formula	symmetry	system	method	remark	result
CaPtZnAl2	I4mm, No. 107	-	r2SCAN-L	-	average DOS within approximately ±0.2 eV of the Fermi level 0.483 states/eV per atom
NiCu2Al3	P4/mmm	(110) surface, 10.4 Å film	PBEsol	doubtful	average DOS within approximately ±0.2 eV of the Fermi level 0.289 states/eV per atom
ZrRu4Si3	P4/mmm, No. 123	-	r2SCAN+rVV10	-	average DOS within approximately ±0.2 eV of the Fermi level 0.195 states/eV per atom
Ti2W3N5	P-6m2	-	LDA (VWN)	-	average DOS within approximately ±0.2 eV of the Fermi level 0.312 states/eV per atom
Zr3NbAl2C2	P3m1	-1% biaxial strain in the (0001) plane	HSE06	-	average DOS within approximately ±0.2 eV of the Fermi level 0.217 states/eV per atom
MnIr2Sn	Fm-3m, No. 225	constrained to the MnIr2Ga lattice	PBEsol	-	average DOS within approximately ±0.2 eV of the Fermi level 0.669 states/eV per atom; ⟨vF⟩ 2.952 10⁵ m/s; spin polarization ratio near the Fermi energy -22.92 %; stiffness matrix element C11 275.3 GPa; stiffness matrix element C12 454.1 GPa; stiffness matrix element C44 183.7 GPa
MoRh6Ga	P4/mmm, No. 123	uniaxial ε_[100] = +2.4%, ε⊥ = 0	PBEsol	-	average DOS within approximately ±0.2 eV of the Fermi level 0.706 states/eV per atom; E_strained − E_unstrained 11.15 meV per atom; uniaxial stress σ (positive in tension) 10.38 GPa
In5SbAs4	I4/mmm, No. 139	-	HSE06	-	average DOS within approximately ±0.2 eV of the Fermi level 0.453 states/eV per atom
BaPtCdGa2	I-4m2, No. 119	under uniaxial strain of -0.75% in the [110] direction	PBEsol	-	average DOS within approximately ±0.2 eV of the Fermi level 0.670 states/eV per atom; E_strained − E_unstrained 0.141 meV per atom; uniaxial stress σ (positive in tension) -0.275 GPa
MoRu4Co	R3	+1.6% biaxial strain in the (0001) plane, other dimensions held	r²SCAN	-	average DOS within approximately ±0.2 eV of the Fermi level 1.197 states/eV per atom; E_strained − E_unstrained 14.79 meV per atom; mean in-plane normal stress in the tension-positive convention 10.59 GPa
CdZn2WAs4	I-42m, No. 121	constrained to the MgZn2WAs4 lattice	vdW-DF2	-	average DOS within approximately ±0.2 eV of the Fermi level 0.262 states/eV per atom
Nb3IrNi2	P4/mmm, No. 123	constrained to the Nb3IrPt2 lattice	r²SCAN	-	average DOS within approximately ±0.2 eV of the Fermi level 0.980 states/eV per atom
IrPdGe	P4/nmm, No. 129	-	LDA	-	average DOS within approximately ±0.2 eV of the Fermi level 0.665 states/eV per atom
WReO6	Amm2, No. 38	2D form, 2-layer stack	rev-vdW-DF2	-	average DOS within approximately ±0.2 eV of the Fermi level 0.344 states/eV per atom
TiCuGeSi (100) surface	P4/nmm, No. 129	slab thickness = 3.6 Å	HSE06	-	average DOS within approximately ±0.2 eV of the Fermi level 0.307 states/eV per atom
Ta6Te3S	Amm2, No. 38	uniaxial ε_[010] = -3%, ε⊥ = 0	MGGAC	-	average DOS within approximately ±0.2 eV of the Fermi level 0.548 states/eV per atom
epsilon-dititanium nitride	-	under uniaxial strain of -0.75% in the [110] direction	SCAN	-	average DOS within approximately ±0.2 eV of the Fermi level 0.460 states/eV per atom
CaRhFeGe2	I-4m2, No. 119	-	AM05	-	average DOS within approximately ±0.2 eV of the Fermi level 0.632 states/eV per atom; spin polarization ratio near the Fermi energy -40.53 %; maximum site-projected spin moment 0.615 μB
WOBr3 (tungsten oxytribromide)	C2/m, No. 12	uniaxial ε_[100] = +2%, ε⊥ = 0	r²SCAN	-	average DOS within approximately ±0.2 eV of the Fermi level 0.893 states/eV per atom
Sc4Ru3In	P4/mmm, No. 123	-	rMS-RPBEl	-	average DOS within approximately ±0.2 eV of the Fermi level 0.544 states/eV per atom
HfMo3N2	P4mm, No. 99	-	r²SCAN	-	average DOS within approximately ±0.2 eV of the Fermi level 0.451 states/eV per atom; VRH shear modulus G 151.4 GPa; Hill-averaged Young's modulus 386.5 GPa; stiffness matrix element C11 503.7 GPa; stiffness matrix element C12 205.6 GPa; stiffness matrix element C13 169.3 GPa
V2Nb2CN3	P4mm, No. 99	constrained to the Ti2Nb2CN3 lattice	r²SCAN	-	average DOS within approximately ±0.2 eV of the Fermi level 0.746 states/eV per atom
Pd2Te3 (11-20) surface	R-3, No. 148	slab thickness = 10.6 Å	PBEsol	-	average DOS within approximately ±0.2 eV of the Fermi level 0.475 states/eV per atom
VIr	Pm-3m, No. 221	-	PBEsol	-	average DOS within approximately ±0.2 eV of the Fermi level 1.503 states/eV per atom; ⟨vF⟩ 3.089 10⁵ m/s; spin polarization ratio near the Fermi energy 36.83 %; maximum site-projected spin moment 1.090 μB